First-principles data

Calculations on TlCaAsI6 (P312) with r2SCAN+rVV10 yield a theoretical band gap E$_g$ of 2.02 eV.

With r2SCAN+rVV10, we obtain for GdSb (Fm-3m) a theoretical band gap E$_g$ of 0.00 eV.

Calculations on the (001) surface of VNbO4 (I41/a) (5.1 Å film) with WC yield a theoretical band gap E$_g$ of 0.00 eV.

Calculations on CsErCdTe$_3$ (Cmcm, No. 63) with DD-r2SCANH (remark: 4f levels left out) yield a theoretical band gap E$_g$ of 2.49 eV.

With GW (G0W0@r2SCAN), we obtain for RbTl(SO4)2 (R32) a theoretical band gap E$_g$ of 5.00 eV.

Calculations on Bi$_2$WO$_4$(TeO$_3$)$_2$ (C2/c, No. 15) with GW (G0W0@r2SCAN) yield a theoretical band gap E$_g$ of 4.33 eV.

Calculations on C$_8$H$_{18}$N$_2$NiO$_6$ (P2$_1$, No. 4) with DFT-HSE06 yield a theoretical band gap E$_g$ of 5.75 eV.

With r2SCAN+rVV10, we obtain for Pt$_3$CTe (R-3, No. 148) a theoretical band gap E$_g$ of 0.00 eV.